According to vdW-DF-cx, ScInS3 (Cmc2_1) has a magnetic moment per formula unit of 0.00 μB.